DFT results

When Ti₃SnN (Pm3̄m) (double counting: fixed, bands: pbesol, kelvin: 600) is calculated with PBEsol+DMFT at 600 K with a fixed double counting, the magnetic ions' share of the states at the poorer edge of the gap by DMFT, taken as 0 if there is no gap or a wide band sets it is 0.00 % and the electronic heat capacity coefficient by DMFT is 43.25 mJ/(mol K²).
When Cr4SbSe8 (R-3m) is calculated with r2SCAN, the energy above hull is 72 meV/atom, the cohesive energy is 3.46 eV/atom, the states at Fermi level is 0.40 per eV per atom, the unenhanced Sommerfeld coefficient is 12.3 mJ/(mol K²), the density is 5.29 g/cm³ and the formation energy with spin-orbit coupling is -0.632 eV/atom.